Calculated properties

Within MS2, La4Cu6ZnCdSn8 in I-42m is found to have a unit-cell volume of 861.0 Å³ and a number of formula units Z of 2.
FeInO3 in P63/mmc was studied in r²SCAN+U, where its unit-cell volume equals 354.9 Å³ and its number of formula units Z equals 6.
Nb4AlC3 in P63/mmc was studied in r2SCAN, where its unit-cell volume equals 207.5 Å³ and its number of formula units Z equals 2.
Within PBEsol, GeSn₃ in Cmme is found to have a unit-cell volume of 536.2 Å³, a number of atoms in the cell of 16 and a volume per atom of 33.51 Å³.
Within r2SCAN, SrCdTi2O6 in C2/c is found to have a unit-cell volume (40 atoms) of 609.2 Å³ and a volume per atom of 15.23 Å³.
Within r²SCAN+U, Ni₂Fe₃Nb(PO₄)₆ in R3 is found to have a unit-cell volume (hexagonal axes, Z = 3) of 1309 Å³ and a volume per atom of 12.12 Å³.
Na₂AuCoO₄ in Cm was studied in r²SCAN+rVV10, where its unit-cell volume (Z = 2) equals 214.5 Å³.
Within rMS-RPBEl, Ta3Ru in Pm-3n is found to have a unit-cell volume of 134.5 Å³, a number of formula units Z of 2 and a volume per atom of 16.82 Å³.
gamma'-MoC in P63/mmc was studied in r2SCAN, where its unit-cell volume (8 atoms) equals 83.32 Å³ and its volume per atom equals 10.42 Å³.
Within r2SCAN, ZrNbAl in Pmmm is found to have a unit-cell volume of 561.6 Å³ and a number of formula units Z of 10.
Ni₂B in I4/mcm was studied in PBEsol, where its unit-cell volume equals 101.9 Å³ and its number of atoms in the cell equals 12.
LaAu₄Pb₃ in P4/mmm was studied in TM, where its unit-cell volume (Z = 1) equals 199.3 Å³.
Within r²SCAN+U, MnZr₇Mo₈O₃₂ in P1 is found to have a unit-cell volume of 515.5 Å³ and a number of atoms in the cell of 48.
Within PBEsol, BaPd₂Sb₂ in I4/mmm is found to have a unit-cell volume of 241.4 Å³ and a number of formula units Z of 2.
Tl₂CaO₄ in Cmcm was studied in r2SCAN, where its unit-cell volume equals 388.1 Å³, its number of atoms in the cell equals 28 and its volume per atom equals 13.86 Å³.
Within r2SCAN, Hf₃Be₄C₅ in R3̄m is found to have a unit-cell volume (hexagonal axes, 36 atoms) of 357.8 Å³.